DFT results

Formula & Symmetry & Method & Result \\
\hline
AuIn3Zr4 & P4/mmm & WC & unit cell volume 166.2 Å³; number of formula units Z 1 \\
HfSi4V2Zr & Pmm2 & PET-OMat-S (machine-learned potential) & cell volume V 125.7 Å³; number of atoms in the cell 8 \\
Ca2CdGe3Pt4 & P-4m2 & DFT (LDA) & volume of the conventional unit cell (Z = 1) 186.1 Å³ \\
CaMoNiO6 & P-1 & r²SCAN+U & volume of the unit cell 432.0 Å³; number of atoms in the cell 36 \\
Hf3Ir6Si5 & Pmmn & DFT-r2SCAN & volume of the unit cell 423.6 Å³; number of formula units Z 2; volume per atom 15.13 Å³ \\
CHf2N4 & P-3m1 & MACE-MPA-0 (machine-learned potential) & cell volume (Z = 1) 85.71 Å³ \\
chalcopyrite silver indium telluride & - & LAK & conventional cell volume (16 atoms) 584.3 Å³; volume per atom 36.52 Å³ \\
V6PtNi & Pm-3 & DFT-r2SCAN & unit cell volume (Z = 1) 104.8 Å³ \\
CdO2Sn & Pm & DFT-PBE & volume of the unit cell 214.3 Å³; number of atoms in the cell 12 \\
As4Hg2SiSn & Aem2 & PET-OMAD-S (machine-learned potential) & cell volume V 835.8 Å³; number of formula units Z 4 \\
S3SeTi2 & R-3m & r²SCAN+rVV10 & cell volume V (hexagonal axes, 36 atoms) 743.0 Å³ \\
W3Mo2 & I4/mmm & DFT-PBEsol & volume of the conventional unit cell (10 atoms) 155.7 Å³ \\
MnO3Sc & P2_1/c & r²SCAN+U+rVV10 & cell volume V (Z = 4) 208.0 Å³; volume per atom 10.40 Å³ \\
lead zirconate (PbZrO3) & I4/mcm & PET-MAD-S 1.6+D3(BJ) (machine-learned potential) & unit-cell volume 280.0 Å³; number of formula units Z 4 \\
Ca3MnO4 & C2/m & DFT-PBEsol & unit cell volume (Z = 2) 205.3 Å³; volume per atom 12.83 Å³ \\
S4SnZr & P-4m2 & DFT-PBEsol & cell volume V (6 atoms) 126.2 Å³ \\
AsIn2P & P3m1 & DFT-PBEsol & cell volume 107.1 Å³; number of formula units Z 1 \\
Ge5Te6 & R-3m & r²SCAN+D4 & cell volume (hexagonal axes, Z = 3) 910.8 Å³ \\
CsCe2Te6 & Amm2 & r²SCAN+rVV10 & cell volume V 675.9 Å³; number of formula units Z 2; volume per atom 37.55 Å³ \\
C15 Al2Sc & - & DFT-r2SCAN & unit cell volume 431.3 Å³; number of formula units Z 8; volume per atom 17.97 Å³ \\
BiSc2Se & Pmmn & optB86b-vdW & cell volume 186.7 Å³; number of formula units Z 2 \\
Cu2Fe2O5S2Sr3 & I4/mmm & DFT-PBEsol & unit-cell volume (Z = 2) 385.4 Å³ \\
GeNiTi & Pnma & DFT-r2SCAN & volume of the conventional unit cell 164.5 Å³; number of atoms in the cell 12 \\
Er3GaTe2 & Immm & r²SCAN+rVV10 & unit cell volume (12 atoms) 325.3 Å³ \\
Br3CsI3RbZr & C2 & DFT-PBEsol & unit cell volume 693.9 Å³; number of formula units Z 2 \\
simple cubic tin & - & DFT-PBE & volume of the conventional unit cell 29.51 Å³; number of atoms in the cell 1 \\
Al2GaInSb4 & P-4m2 & AM05 & volume of the unit cell 247.0 Å³; number of formula units Z 1 \\
GaInO3 & R3m & DFT-PBEsol & volume of the unit cell (hexagonal axes) 182.2 Å³; number of formula units Z 3; volume per atom 12.14 Å³ \\
lutetium orthovanadate (LuVO4) & C2/m & r²SCAN+rVV10 & unit cell volume 264.2 Å³; number of formula units Z 4 \\
Si5Sn & P3m1 & DFT-r2SCAN & unit cell volume (Z = 1) 134.3 Å³ \\
GeN4Si2 & Pm & DFT-PBEsol & cell volume (14 atoms) 155.3 Å³ \\
HfO6Pb2Sr & P4mm & DFT-HSE06 & unit-cell volume (Z = 1) 146.4 Å³; volume per atom 14.64 Å³ \\